Calculated properties

Task: estimate the DFT-r2SCAN result for KBC9N3F5 [P21/c].
Answer: cell volume 1126 Å³ and number of formula units Z 4

Task: estimate the r²SCAN50 result for Sn5S2Se3 [I4/mmm, #139].
Answer: unit cell volume 549.6 Å³ and number of formula units Z 2